First-principles data

When Mg₁₅ZnO₁₆ (#123) (temperature: 300 K) is calculated with r2SCAN, the lattice contribution to the thermal conductivity along a within one grain of size 100 nm is 14 W/(m K), the b-axis κph within one 100 nm crystallite is 14 W/(m K) and the κL ∥ c (within one 100 nm grain) is 13 W/(m K).

We ran HSE06 on As on Al's site in amorphous AlN (mean over sites) (remark: this method missed its lab check in oxides; a learned potential made the glass; only 2 of 6 sites gave a value) and found that its unrelaxed charge transition level from E_VBM, +2 → +1 in the +2 geometry is 2.81 eV and its +2 → +1 charge transition level below the conduction band bottom, atoms fixed in the relaxed structure of charge state +2 is 0.73 eV.

We ran r2SCAN+rVV10 with HSE06 band edges on I4̄2d silver aluminum sulfide (110) on Fd3̄m silicon (110), fit 2 (remark: this method missed its lab check) and found that its Ev(AgAlS₂) - Ev(Si) is -1.63 eV and its Ec(AgAlS₂) - Ec(Si) is 0.45 eV.

When Ca2IrCu3 (R-3m) is calculated with r2SCAN, the rigidity modulus is 41.5 GPa, the elastic modulus is 109 GPa, the Poisson's ratio is 0.32, the volumetric mass density is 7.65 g/cm3, the bulk modulus (K) is 99.2 GPa and the universal anisotropy index A^U is 0.32.

When P4̄m2 InGaP₂ (112) [zincblende (110)] on P2/c gadolinium tantalate (001) is calculated with r2SCAN+rVV10 with HSE06 band edges (remark: 4f levels left out), the Ev(InGaP₂) - Ev(GdTaO₄) is 3.55 eV and the Ec(InGaP₂) - Ec(GdTaO₄) is -0.27 eV.

We ran r2SCAN on Sc2MnNi3 (P63/mmc) and found that its maximum on-site magnetic moment is 3.32 μ_B, its spontaneous magnetization is 0.48 T, its absolute DOS spin polarization at EF is 20 % and its energy by which FM order is favored over the best competing order is 88 meV per magnetic atom.

When LiLa2SbO6 (P21/c) is calculated with r2SCAN, the mean atoms-in-molecules (AIM) charge on Li is 0.91 e, the mean atoms-in-molecules (AIM) charge on La is 2.18 e, the mean atoms-in-molecules (AIM) charge on Sb is 3.00 e and the mean atoms-in-molecules (AIM) charge on O is -1.38 e.

When Au3PS4 (I-42m) is calculated with PET-OMAD-S (machine-learned potential), the mean atomic volume is 20 Å³/atom.

We ran r2SCAN + SOC on Na₂CdSiS₄ (#82) and found that its spin splitting ΔEVB is 0.00 meV and its spin-orbit-induced spin splitting in the conduction band is 0.00 meV.

We ran r2SCAN on MgNiRhIn (#216) and found that its volumetric mass density is 8.30 g/cm3.

We ran r2SCAN + SOC on electron transport in N₂H₉InP₂O₈ (#43) and found that its maximum power factor divided by relaxation time at 300 K is 2.8 ×10¹⁰ W/(m K² s), its maximum power factor divided by relaxation time at 600 K is 7.8 ×10¹⁰ W/(m K² s) and its maximum power factor divided by relaxation time at 900 K is 14 ×10¹⁰ W/(m K² s).

When Na₂AgAsSe₄ (#82) is calculated with r2SCAN+rVV10, the formation energy relative to the convex hull is 45 meV/atom, the E_coh is 2.97 eV atom⁻¹ and the volumetric mass density is 4.38 g/cm3.